Simulation summary

tetragonal Cu2HgGeS4(110)/cubic InSb(110)
functional: r2SCAN+rVV10 with HSE06 band edges
valence band lineup (film measured from the substrate): -0.64 eV
conduction band lineup (film measured from the substrate): 0.35 eV

Immm Sr2PdO3(001) on P63/mmc MoTe2(0001)
functional: r2SCAN+rVV10 with HSE06 band edges
valence band lineup (film measured from the substrate): 0.16 eV
conduction band lineup (film measured from the substrate): 0.99 eV

cubic BAs(111)A/zircon-type HfSiO4(100), fit 2
functional: r2SCAN+rVV10 with HSE06 band edges
valence band lineup (film measured from the substrate): 4.80 eV
conduction band lineup (film measured from the substrate): -0.738 eV

hexagonal InGaO3(11-20)/tetragonal SrHCl(001)
functional: r2SCAN+rVV10 with HSE06 band edges
valence band lineup (film measured from the substrate): -0.46 eV
conduction band lineup (film measured from the substrate): -2.20 eV

tetragonal InGaAs2(112) [zincblende (110)]/cubic AlAs(110)
functional: HSE
remark: not checked against measurements
valence band lineup (film measured from the substrate): 0.66 eV
conduction band lineup (film measured from the substrate): -0.73 eV

tetragonal PbClF(001)/cubic SrZrO3(100), fit 3
functional: r2SCAN+rVV10 with HSE06 band edges
valence band lineup (film measured from the substrate): -1.24 eV
conduction band lineup (film measured from the substrate): -1.80 eV

chalcopyrite AgGaTe2(101)/hexagonal ZnO(11-20)
functional: r2SCAN+rVV10 with HSE06 band edges
valence band lineup (film measured from the substrate): 1.53 eV
conduction band lineup (film measured from the substrate): 0.07 eV

cubic Ge(110)/tetragonal InGaP2(100) [zincblende (110)], fit 3
functional: r2SCAN+rVV10
remark: this method missed its lab check
valence band lineup (film measured from the substrate): 0.84 eV
conduction band lineup (film measured from the substrate): -0.17 eV

tetragonal PbF4(001)/rhombohedral NiBr2(0001)
functional: r2SCAN+rVV10 with HSE06 band edges
valence band lineup (film measured from the substrate): -2.99 eV
conduction band lineup (film measured from the substrate): -2.51 eV

P-3m1 Pr2O2Se(01-11) on Pm-3m BaSnO3(100)
functional: r2SCAN+rVV10 with HSE06 band edges
remark: 4f levels left out
valence band lineup (film measured from the substrate): 1.44 eV
conduction band lineup (film measured from the substrate): 1.85 eV

orthorhombic Ag2SeO4(011)/tetragonal GeO2(110)
functional: r2SCAN+rVV10 with HSE06 band edges
valence band lineup (film measured from the substrate): 0.486 eV
conduction band lineup (film measured from the substrate): -1.23 eV

cubic BP(100)/cubic BaS(100)
functional: r2SCAN+rVV10 with HSE06 band edges
valence band lineup (film measured from the substrate): 2.09 eV
conduction band lineup (film measured from the substrate): 0.97 eV